DFT results

Q: What does r²SCAN+rVV10 with HSE06 band edges give for rhombohedral NaDySe2 (R-3m, no. 166)?
A: The p-type limit of EF − EV is 0.21 eV and the n-type pinning energy below the conduction band minimum is -0.49 eV.

Task: estimate the r²SCAN with HSE06 band edges result for tetragonal AgCuAl2S4 (I-42m, no. 121) (remark: only lower bounds).
Answer: p-type limit of EF − EV -0.23 eV and n-type pinning energy below the conduction band minimum 1.28 eV

Task: estimate the r²SCAN with HSE06 band edges result for α-BaZn2As2 (Pnma).
Answer: p-type limit of EF − EV -0.92 eV and n-type pinning energy below the conduction band minimum -0.02 eV

Q: What does r²SCAN with HSE06 band edges give for CuPt-ordered Ga2AsP?
A: The p-type limit of EF − EV is -0.80 eV and the n-type pinning energy below the conduction band minimum is 0.01 eV.

Q: What does r²SCAN with HSE06 band edges give for CaMg2N2 (P-3m1)?
A: The p-type limit of EF − EV is 0.21 eV and the n-type pinning energy below the conduction band minimum is 0.28 eV.

Q: What does r²SCAN with HSE06 band edges give for orthorhombic Cu3AsS4?
A: The p-type limit of EF − EV is -1.13 eV and the n-type pinning energy below the conduction band minimum is 0.42 eV.

Task: estimate the r²SCAN with HSE06 band edges result for YCuOSe (P4/nmm).
Answer: p-type limit of EF − EV -0.58 eV and n-type pinning energy below the conduction band minimum 1.69 eV